First-principles data

- monoclinic Li2TlRhF6 [C2/c, monoclinic]: r2SCAN shifted to the HSE06 gap refractive index at 589 nm in a direction 6° from the a axis 1.65, refractive index nb at 589 nm 1.70, refractive index at 589 nm nearly normal to the ab plane 1.73
- Sr2AlO3Cl [P4/nmm]: r2SCAN shifted to the HSE06 gap ordinary refractive index at 589 nm 1.81, refractive index at 589 nm for light polarized along c 1.82
- CsNa2Bi [P-3m1]: r2SCAN+rVV10 shifted to the HSE06 gap ordinary refractive index at 589 nm 3.07, refractive index at 589 nm for light polarized along c 3.55
- triclinic Ni2CoTi3(PO4)6 [P1, triclinic]: r2SCAN+U shifted to the HSE06 gap refractive index at 589 nm in a direction 55° from the a axis 1.91, principal refractive index at 589 nm (54° from b) 1.91, n at 589 nm along the indicatrix axis 34° from the crystallographic c axis 1.94
- trigonal BaRhTeO6 [P312, trigonal]: r2SCAN shifted to the HSE06 gap ordinary refractive index at 589 nm 2.66, refractive index at 589 nm for light polarized along c 2.07
- orthorhombic MgSn2Te3 [Fddd, orthorhombic]: r2SCAN+rVV10 shifted to the HSE06 gap refractive index along the a axis at 589 nm 5.04, refractive index nb at 589 nm 3.97, refractive index at 589 nm for light polarized along c 5.09
- triclinic KLiSn2Cl6 [P1, triclinic]: r2SCAN+rVV10 shifted to the HSE06 gap refractive index at 589 nm in a direction 49° from the a axis 1.89, principal refractive index at 589 nm (37° from b) 1.91, n at 589 nm along the indicatrix axis 29° from the crystallographic c axis 1.93
- Bi2Ti4O11 [C2/c]: r2SCAN shifted to the HSE06 gap refractive index at 589 nm in a direction 21° from the a axis 2.36, refractive index nb at 589 nm 2.44, n at 589 nm along the indicatrix axis 24° from the crystallographic c axis 2.47
- orthorhombic Cs2CdBr3Cl [Immm, orthorhombic]: r2SCAN+rVV10 shifted to the HSE06 gap refractive index along the a axis at 589 nm 1.78, refractive index nb at 589 nm 1.81, refractive index at 589 nm for light polarized along c 1.82
- tetragonal Cu2GaBSe4 [I-4, tetragonal]: r2SCAN shifted to the HSE06 gap ordinary refractive index at 589 nm 3.14, refractive index at 589 nm for light polarized along c 3.22
- HfZr3O8 [I-42m]: r2SCAN shifted to the HSE06 gap ordinary refractive index at 589 nm 2.22, refractive index at 589 nm for light polarized along c 2.11
- smithsonite (zinc carbonate) [R-3c, rhombohedral]: r2SCAN shifted to the HSE06 gap ordinary refractive index at 589 nm 1.85, refractive index at 589 nm for light polarized along c 1.63 [measured: refractive index = 1.849 (smithsonite, at 589 nm, in the basal plane, 97% ZnCO3, 3% (Ca,Fe)CO3), refractive index = 1.621 (smithsonite, at 589 nm, along c)]